Computed values

Calculations on Sn2Ag2Ba [I4/mmm, no. 139] with SevenNet-l3i5 (machine-learned potential) yield a cell volume V (Z = 2) of 278.5 Å³ and a volume per atom of 27.85 Å³.

With LAK, we obtain for α-W2C [P-3m1] a cell volume V (3 atoms) of 38.37 Å³ and a volume per atom of 12.79 Å³.

Calculations on CuAgSb [P4/nmm, no. 129] with optB88-vdW yield a cell volume V (6 atoms) of 115.7 Å³.

Calculations on Sn2GeSi [Pmm2, no. 25] with PET-OMat-S (machine-learned potential) yield a cell volume V of 115.4 Å³ and a number of atoms in the cell of 4.

With r2SCAN, we obtain for MoReOs8 [Amm2] a cell volume V of 284.4 Å³, a number of atoms in the cell of 20 and a volume per atom of 14.22 Å³.

Calculations on ZrHfSc4Ba2O12 [Pm, no. 6] with MACE-MPA-0 (machine-learned potential) yield a cell volume V (20 atoms) of 261.4 Å³.

Calculations on Mn3AlB4 [Pmmm] with PBEsol yield a cell volume V of 66.10 Å³, a number of formula units Z of 1 and a volume per atom of 8.262 Å³.

With r2SCAN, we obtain for Ge2SnC2 [Ima2, no. 46] a cell volume V (Z = 4) of 329.1 Å³ and a volume per atom of 16.45 Å³.